[r2SCAN+rVV10] orthorhombic BiIn2S4 in Imma, (1 1 0) surface plane, terminated by a half-occupied layer of S, with BiInS2 beneath: work function = 4.15 eV
[BEEF-vdW] Fe2Pt2Ni3 in C2/m, (100) surface, 12.2 Å film: work function = 4.78 eV
[r²SCAN] Nb5IrRh4 in P4/mmm, (101) surface, 5.6 Å film: work function = 4.01 eV
[r²SCAN] orthorhombic Sc5Ge4 in Pnma, (1 0 0) surface plane, terminated by 2 Sc, with Ge beneath: work function = 3.34 eV
[r²SCAN] orthorhombic Y2Ge3 in Immm, (0 0 1) surface plane, thickness t = 8.3 Å: work function = 2.26 eV
[r²SCAN] Laves phase RbBi2, (3 3 1) surface plane: work function = 2.89 eV
[DFT-LDA] BaPdGa in P213, (001) surface, 10.2 Å film: work function = 2.47 eV
[GGA-PBEsol] orthorhombic Co3Cu2Al8 in Cmmm, (1 1 0) surface plane, thickness t = 6.5 Å: work function = 4.25 eV
[r²SCAN] hexagonal Y3Mg3AgAu2 in P-62m, (10-10) surface plane, YMgAg-terminated, with Mg beneath: work function = 3.54 eV
[r²SCAN] monoclinic Fe4Ir3 in C2/m, (3 1 1) surface plane: work function = 5.05 eV
[r²SCAN] cubic Nb6MnRh in Pm-3, (1 0 0) surface plane, Nb-terminated, with Nb2Rh beneath: work function = 3.84 eV
[r²SCAN] trigonal Sc3ZrSn2C2 in P3m1, (0001) surface plane, Sc-terminated, with C, Sc, Sn and Zr beneath: work function = 4.05 eV